- tetragonal Ba2BiInO6 (I4/mmm, #139): r²SCAN unit cell volume 607.6 Å³, number of formula units Z 4, volume per atom 15.19 Å³
- monoclinic AgCd2WO6 (C2/m, #12): r²SCAN conventional cell volume 261.0 Å³, number of atoms in the cell 20
- rhombohedral MoB3 (R-3m, #166): r²SCAN volume of the conventional unit cell (hexagonal axes, Z = 6) 219.4 Å³, volume per atom 9.140 Å³
- rhombohedral CaCN2 (R-3m, #166): LDA unit-cell volume (hexagonal axes, 12 atoms) 164.1 Å³
- monoclinic Hg2As3Br (C2/c, #15): r²SCAN+rVV10 conventional cell volume (Z = 4) 610.3 Å³, volume per atom 25.43 Å³
- HfTaAl2 (Cmmm): r²SCAN unit-cell volume (Z = 2) 139.7 Å³, volume per atom 17.46 Å³
- AgPdSn (F-43m): PET-OMat-S (machine-learned potential) unit-cell volume (12 atoms) 257.2 Å³, volume per atom 21.43 Å³
- Sn5CdTe6 (C2/m): PET-OMat-S (machine-learned potential) cell volume V 773.6 Å³, number of atoms in the cell 24
- La2Sn3Bi5 (Cmmm): r²SCAN cell volume V (Z = 2) 613.8 Å³, volume per atom 30.69 Å³
- tetragonal Rh3Zn2In (P4/mmm, #123): MS0 (remark: doubtful: the cell isn't fully relaxed) unit cell volume (Z = 1) 85.17 Å³
- tetragonal VMo8 (I4/mmm, #139): r²SCAN+SOC unit-cell volume 276.5 Å³, number of atoms in the cell 18
- Mn2AgSnSe4 (I-42m): GGA-PBEsol cell volume (16 atoms) 407.8 Å³, volume per atom 25.48 Å³
- alpha-Ge3N4: LDA unit cell volume 340.8 Å³, number of atoms in the cell 28
- Cd2HgS3 (Cmc21): N12 unit cell volume 602.5 Å³, number of atoms in the cell 24
- W2Ni6SiGe3 (I4mm): MACE-MPA-0 (machine-learned potential) unit-cell volume 298.3 Å³, number of atoms in the cell 24, volume per atom 12.43 Å³
- Ce3Al (P63/mmc): GGA-PBE unit cell volume (Z = 2) 206.2 Å³, volume per atom 25.78 Å³
- tetragonal FePtAuCu (I-4m2, #119): MS2 unit cell volume (8 atoms) 112.2 Å³, volume per atom 14.03 Å³
- Heusler TiCo2Sn (Fm-3m): GGA-PBEsol unit cell volume 216.4 Å³, number of formula units Z 4
- monoclinic BaHSCl (C2/m, #12): rev-vdW-DF2 cell volume V (16 atoms) 438.1 Å³
- LiNbO3-type ZnTiO3 (R3c): r²SCAN volume of the conventional unit cell (hexagonal axes) 307.8 Å³, number of formula units Z 6
- tetragonal CaPtCuGe2 (I-4m2, #119): r²SCAN cell volume V 181.4 Å³, number of atoms in the cell 10
- KTlZn2As2 (P-3m1): r²SCAN unit cell volume (Z = 1) 155.2 Å³, volume per atom 25.86 Å³
- monoclinic K2La2PaS6 (C2/m, #12): r²SCAN+rVV10 unit cell volume 671.2 Å³, number of formula units Z 2, volume per atom 30.51 Å³
- orthorhombic Mn2FeSn3 (Cmmm, #65): r²SCAN unit cell volume 232.1 Å³, number of atoms in the cell 12, volume per atom 19.34 Å³